Formula	Symmetry	Case	Method	Remark	Result
Ba$_5$Re$_3$O$_{15}$Cl	P6$_3$cm, #185	temp. 300 K	r²SCAN	-	κ$_L$ along a 0.71 W m⁻¹ K⁻¹; lattice thermal conductivity along the b axis 0.71 W m⁻¹ K⁻¹; LTC along the c-axis 0.87 W m⁻¹ K⁻¹
B27-TiB	-	temp. 600 K	r²SCAN	metallic, and in good metals electrons carry most of the heat; by r2SCAN, their part is 46 W/(m K) at 300 K; the lattice part leaves out scattering by electrons, so may be too high	κ$_L$ along a 32 W m⁻¹ K⁻¹; lattice thermal conductivity along the b axis 37 W m⁻¹ K⁻¹; LTC along the c-axis 27 W m⁻¹ K⁻¹
Y$_3$InO$_6$	Cmc2$_1$, #36	temp. 300 K	r²SCAN	-	phononic part of the thermal conductivity 3.6 W m⁻¹ K⁻¹; phonon thermal conductivity of the isotopically pure crystal 3.6 W m⁻¹ K⁻¹; lattice thermal conductivity at a grain size of 100 nm 2.8 W m⁻¹ K⁻¹; phonon thermal diffusivity D$_{ph}$ 1.5 mm²/s; C$_V$ per unit volume 2.43 MJ/(m³ K); heat-capacity-weighted anharmonic phonon linewidth as a percentage of frequency 2.2
fergusonite YNbO$_4$	-	temp. 300 K	r²SCAN	-	phononic part of the thermal conductivity 5.0 W m⁻¹ K⁻¹; phonon thermal conductivity of the isotopically pure crystal 5.0 W m⁻¹ K⁻¹; lattice thermal conductivity at a grain size of 100 nm 3.9 W m⁻¹ K⁻¹; phonon thermal diffusivity D$_{ph}$ 2.0 mm²/s; C$_V$ per unit volume 2.55 MJ/(m³ K); heat-capacity-weighted anharmonic phonon linewidth as a percentage of frequency 2.4
MgInAlO4	P4122	at 600 K	r²SCAN	-	phononic part of the thermal conductivity 8.6 W m⁻¹ K⁻¹; phonon thermal conductivity of the isotopically pure crystal 8.7 W m⁻¹ K⁻¹; lattice thermal conductivity at a grain size of 100 nm 5.7 W m⁻¹ K⁻¹; phonon thermal diffusivity D$_{ph}$ 2.5 mm²/s; C$_V$ per unit volume 3.50 MJ/(m³ K); heat-capacity-weighted anharmonic phonon linewidth as a percentage of frequency 2.6
LaSbO$_4$	C2/c, #15	temp. 300 K	r²SCAN	-	κ$_L$ along a 8.5 W m⁻¹ K⁻¹; lattice thermal conductivity along the b axis 6.1 W m⁻¹ K⁻¹; LTC along the c-axis 8.6 W m⁻¹ K⁻¹
PdGeF$_6$	P-31c, #163	temp. 600 K	r²SCAN	-	phononic part of the thermal conductivity 3.0 W m⁻¹ K⁻¹; phonon thermal conductivity of the isotopically pure crystal 3.0 W m⁻¹ K⁻¹; lattice thermal conductivity at a grain size of 100 nm 2.4 W m⁻¹ K⁻¹; phonon thermal diffusivity D$_{ph}$ 0.94 mm²/s; C$_V$ per unit volume 3.22 MJ/(m³ K); heat-capacity-weighted anharmonic phonon linewidth as a percentage of frequency 5.1
Pd3(AsO4)2	P-1	at 600 K	r²SCAN	-	κ$_L$ along a 5.2 W m⁻¹ K⁻¹; lattice thermal conductivity along the b axis 2.7 W m⁻¹ K⁻¹; LTC along the c-axis 3.8 W m⁻¹ K⁻¹